Simulation summary

When HfTiCoNi in F-43m is calculated with r2SCAN, the unit cell volume (16 atoms) is 234.9 Å³.
When CsBaSi2NH6F22 in P1 is calculated with r2SCAN, the unit cell volume is 474.2 Å³, the number of formula units Z is 1 and the volume per atom is 14.37 Å³.
When Fr₂AsOCl₄F in I4mm is calculated with HSE06, the unit cell volume (Z = 2) is 554.5 Å³ and the volume per atom is 30.80 Å³.
We ran HSE06 on HgTi in P4/mmm and found that its unit cell volume is 36.98 Å³, its number of formula units Z is 1 and its volume per atom is 18.49 Å³.
We ran r2SCAN on MnCuO₃ in Cmmm and found that its unit cell volume is 193.2 Å³ and its number of atoms in the cell is 20.
When Ga₂Pt₃K in P6/mmm is calculated with r2SCAN, the unit cell volume is 110.2 Å³ and the number of formula units Z is 1.
We ran r2SCAN on Ti₂Al₂O₇ in C2/m and found that its unit cell volume (22 atoms) is 251.3 Å³ and its volume per atom is 11.42 Å³.
When Pd₃Sr₂ in Immm is calculated with HSE06, the unit cell volume (10 atoms) is 236.8 Å³ and the volume per atom is 23.68 Å³.
We ran r2SCAN+U+rVV10 on NH₄CoPO₄·H₂O in Pnma and found that its unit cell volume (Z = 4) is 463.1 Å³ and its volume per atom is 8.270 Å³.
We ran r2SCAN+U on KMo₂P₄O₁₄ in P1̄ and found that its unit cell volume (Z = 1) is 283.5 Å³ and its volume per atom is 13.50 Å³.
When Ga₄Pd₂Sc₃ in P6̄ is calculated with HISS+SOC, the unit cell volume (Z = 1) is 155.3 Å³ and the volume per atom is 17.26 Å³.
We ran PET-OMat-S (machine-learned potential) on TiNiGa in P-62m and found that its unit cell volume (9 atoms) is 125.3 Å³ and its volume per atom is 13.92 Å³.
We ran r2SCAN+rVV10 on Fe₂TaAs₃ in Pmn2₁ and found that its unit cell volume (72 atoms) is 1083 Å³.
We ran r2SCAN on CrNbSi in P6̄2m and found that its unit cell volume is 132.0 Å³ and its number of formula units Z is 3.
We ran r2SCAN+SOC on AuGaSr₂N in P4/mmm and found that its unit cell volume is 112.3 Å³ and its number of atoms in the cell is 5.
We ran PBEsol on AlGa₃PAs₃ in Pmm2 and found that its unit cell volume (8 atoms) is 176.5 Å³.
When AuTl₂Br₅ in C2/m is calculated with r2SCAN+rVV10, the unit cell volume is 497.4 Å³ and the number of atoms in the cell is 16.
When Ti₂SiO₆ in Pnma is calculated with r2SCAN+rVV10, the unit cell volume (36 atoms) is 387.4 Å³.
We ran PBEsol on Pd₇Ge₃Si in P6̄m2 and found that its unit cell volume (11 atoms) is 166.0 Å³ and its volume per atom is 15.09 Å³.
We ran r2SCAN on Zr2N2Se in P-3m1 and found that its unit cell volume (Z = 1) is 76.84 Å³.
We ran PET-OMat-S+D3(BJ) (machine-learned potential) on Al₃LuLa₂O₉ in Cmmm and found that its unit cell volume (Z = 2) is 314.0 Å³ and its volume per atom is 10.47 Å³.
We ran PBE on ordered InP₀.₅As₀.₅ in R3m and found that its unit cell volume (hexagonal axes) is 335.9 Å³ and its number of atoms in the cell is 12.
When Ni3RuGeSi in Pmn21 is calculated with PBEsol, the unit cell volume is 140.2 Å³ and the number of formula units Z is 2.
When GaFe₂La in P6₃/mmc is calculated with MACE-MPA-0 (machine-learned potential), the unit cell volume (8 atoms) is 156.0 Å³.
When ScPb₅NaO₁₂ in P2₁/m is calculated with r2SCAN+rVV10, the unit cell volume (38 atoms) is 548.7 Å³ and the volume per atom is 14.44 Å³.
We ran mBEEF on Ta3Si5C8 in P3m1 and found that its unit cell volume is 186.4 Å³, its number of formula units Z is 1 and its volume per atom is 11.65 Å³.
We ran PBE on LiYTe2 in Fm-3m and found that its unit cell volume (16 atoms) is 429.3 Å³.
We ran r2SCAN on MgAg6Al6 in P6/mmm and found that its unit cell volume (13 atoms) is 223.5 Å³.
When ordered Ga₀.₇₅Al₀.₂₅P in P3m1 is calculated with r2SCAN+D3(BJ), the unit cell volume (8 atoms) is 162.5 Å³.
We ran r2SCAN+rVV10 on Hg₂AuRh₃Y₂ in Pmmm and found that its unit cell volume is 144.6 Å³ and its number of atoms in the cell is 8.
We ran HSE06 on Ir in R-3m and found that its unit cell volume (hexagonal axes) is 126.3 Å³, its number of atoms in the cell is 9 and its volume per atom is 14.03 Å³.
When K2NaGaF6 in Fm-3m is calculated with PBE, the unit cell volume is 594.8 Å³ and the number of formula units Z is 4.